r²SCAN+rVV10 predicts that P63mc CdSe(10-10) on Fm-3m NaBr(100) has a work of separation of 0.242 J/m², a shortest distance across of 2.91 Å and an interface dipole of 0.770 eV.
r²SCAN with spin–orbit coupling predicts that IrAsS in Pca2_1 has a undoped conductivity over relaxation time (900 K) of 0.00046 ×10¹⁸ per Ω m s.
r²SCAN predicts that Pa2N3H in C2/m has an electrons per atom (filled shells, Pa 6d) of 2.0, a band centre from the valence band top (filled shells, Pa 6d) of -3.28 eV, an electrons per atom (filled shells, Pa 5f) of 1.5, a band centre from the valence band top (filled shells, Pa 5f) of -1.63 eV, an electrons per atom (filled shells, N 2p) of 3.7 and a band centre from the valence band top (filled shells, N 2p) of -2.22 eV.
r²SCAN predicts that YBiV2O8 in I-4m2 has a highest phonon frequency of 949 cm-1, a highest longitudinal phonon frequency at gamma of 947 cm-1, a mean phonon frequency of 366 cm-1, a Debye temperature of the mean phonon frequency of 702 K, a widest phonon gap of 260 cm-1 and a zero point energy of 68.1 meV/atom.
TM predicts that CdMgSSe in Cm (remark: doubtful: it includes the strain energy of another functional's geometry) has an energy of formation of -0.96 eV/atom.
r²SCAN predicts that La6CoAu2 in P2_1/c has an electrons per atom (filled shells, La 5d) of 2.2, a band centre from the Fermi level (filled shells, La 5d) of -1.43 eV, an electrons per atom (filled shells, La 4f) of 0.1, a band centre from the Fermi level (filled shells, La 4f) of -1.45 eV, an electrons per atom (filled shells, Co 3d) of 7.9 and a band centre from the Fermi level (filled shells, Co 3d) of -2.01 eV.
r²SCAN gives YAuO3 in P2_1/m an elastic constant (C46) of 5.4 GPa.
HSE06 with spin–orbit coupling gives holes in spinel ZnIn2O4 in Fd-3m a Seebeck coefficient at 600 K (doping 1e+18 per cm³) of 894 μV/K, a Seebeck coefficient at 600 K (doping 1e+19 per cm³) of 695 μV/K, a Seebeck coefficient at 600 K (doping 1e+20 per cm³) of 497 μV/K and a Seebeck coefficient at 600 K (doping 1e+21 per cm³) of 297 μV/K.
HSE06 gives Zr2AgAl in I4/mmm (on the lattice of Zr2ZnAl) a density of states within about 0.2 eV of the Fermi level of 0.613 states/eV per atom and a mean Fermi velocity of 4.838 10⁵ m/s.
r²SCAN predicts that Ru-99 Moessbauer spectrometry of Ru2Pt3 in R-3m has an isomer shift against Ru metal (Ru) of -0.06 mm/s, a quadrupole coupling (Ru) of 0.04 mm/s, a field gradient Vzz (Ru) of 0.53 ×10²¹ V/m² and a field gradient's asymmetry (Ru) of 0.00.
HSE06 gives LiNbOsGe in F-43m a theoretical band gap of 0.89 eV.
r²SCAN+rVV10 predicts that CdI2-type ZrSe2 (at 300 K) has a frequency below which heat is carried (50%) of 47 cm-1 and a frequency below which heat is carried (90%) of 127 cm-1.